Q: What does HSE give for Na₃MoBr₈ in No. 21?
A: The calculated E_g is 0.0 eV.

Q: What does r²SCAN give for YAg₂Al₅ in No. 71?
A: The CIELAB lightness L* is 84, the CIELAB a* is -1, the CIELAB b* (+ yellow, − blue) is -2 and the chroma in the CIE L*a*b* colour space is 2.

Q: What does r2SCAN+rVV10 give for LaCd(100) (Pm3̄m) on a ZrO₂(001) (P4₂/nmc) substrate (remark: this method failed a lab check: work of separation)?
A: The interfacial work of separation is 1.66 J m-2.

Task: estimate the r²SCAN result for Pt₅ZnGa₂ in No. 65.
Answer: C11 283 GPa, C12 183 GPa, C13 181 GPa, C22 306 GPa, C23 170 GPa and C33 305 GPa